First-principles data

[r²SCAN-L] SbGa3P2As2 (R3m): DOS near E_F (about ±0.2 eV) = 0.353 states/eV per atom
[r²SCAN with spin–orbit coupling] GaAl3P4 (P-43m, no. 215): undoped Seebeck coefficient at 900 K in the density-of-states scattering model = -538 μV K⁻¹
[DFT-r2SCAN] Fr2SbF8 (C2/m, no. 12): electric field gradient V_zz at Fr = -18.6 ×10²¹ V/m², EFG asymmetry (Fr) = 0.40, electric field gradient V_zz at Sb = -3.14 ×10²¹ V/m², EFG asymmetry (Sb) = 0.26, magnitude of e²qQ/h at the Sb site = 41.2 MHz, max. NQR freq. (Sb) = 12.2 MHz
[r²SCAN+U] Li3FeO4 (P2/c, no. 13): m_e* (DOS) = 10 m_e, conduction-band effective DOS at 300 K = 8e+20 per cm³, energy separation to the next conduction band of the same spin = 0.06 eV, hole effective mass m_p* = 2.6 m_e, hole DOS effective mass = 3.9 m_e, valence band effective density of states N_v at 300 K = 2e+20 per cm³
[DFT-HSE06] Sr2HfPtO6 (C2/m, no. 12), under 10 GPa pressure: average electron effective mass = 0.46 m_e
[r²SCAN and PBEsol+U] wurtzstannite Cu2MnGeS4: high-frequency relative permittivity = 8.56, ε_ionic = 1.93, refractive index = 2.93, Δn = 0.162, normal-incidence reflectivity from ε_∞ = 0.241, electronic polarizability = 26.0 Å³ per formula unit
[DFT-r2SCAN] ZrNi5Si2 (Immm) (remark: metallic, and in good metals electrons carry most of the heat): Pugh ratio (K/G) = 2.50, longitudinal elastic wave velocity (v_l) = 6.38 km/s, shear sound velocity = 3.26 km/s, average acoustic velocity = 3.65 km/s, characteristic Debye temperature Θ = 469 K, theoretical minimum κ_L = 1.3 W/m·K
[DFT-r2SCAN] Sr3Pd6Bi2Sb (P-3m1, no. 164) (remark: metallic, and in good metals electrons carry most of the heat): Pugh ratio (K/G) = 2.62, longitudinal elastic wave velocity (v_l) = 2.95 km/s, shear sound velocity = 1.48 km/s, average acoustic velocity = 1.66 km/s, characteristic Debye temperature Θ = 171 K, theoretical minimum κ_L = 0.39 W/m·K
[r²SCAN and r²SCAN+rVV10] Sr2ZnAs2 (Ibam): high-frequency relative permittivity = 8.68, ε_ionic = 8.99, refractive index = 2.95, Δn = 0.231, normal-incidence reflectivity from ε_∞ = 0.243, electronic polarizability = 22.8 Å³ per formula unit
[DFT-r2SCAN] Sc3Rh4As4 (Immm): 4p orbital population per As atom (occupied states) = 3.7, As 4p-band center vs. E_F (occupied states) = -4.55 eV
[DFT-r2SCAN] Zr3Mn2Pd (P4/mmm, no. 123): enthalpy of formation = -0.24 eV/atom
[DFT-r2SCAN] Mg2Ge2P3As (Pm), -3% uniaxial strain along [001]: distance from Ge to its farthest first-shell neighbor = 2.579 Å, mean ε_trans = 0.863 %
[r²SCAN shifted to the HSE06 gap] NaAcBe2H8 (P-3): n_∞ = 1.82, high-frequency relative permittivity = 3.30, real refractive index (589 nm) = 1.86, birefringence Δn at long wavelengths = 0.016, optical anisotropy Δn (589 nm) = 0.022, Abbe's number = 25
[r²SCAN+U] Tl2MnGeF6 (Fm-3m, no. 225): average electron effective mass = 0.96 m_e
[r²SCAN with HSE06 band edges] NaCa2Si3O8(OH) (P-1, no. 2), calcium-site vacancy, Wyckoff 2i, x = 0.36, y = 0.42, z = 0.15, growth conditions giving the defect its lowest formation energy: ΔE_f(q = -1) with the Fermi energy at the VBM = 5.34 eV, ΔE_f(q = -2) with the Fermi energy at the VBM = 8.29 eV
[DFT-r2SCAN] Cu3Au7 (C2/m, no. 12): cell volume per atom = 15.8 A^3/atom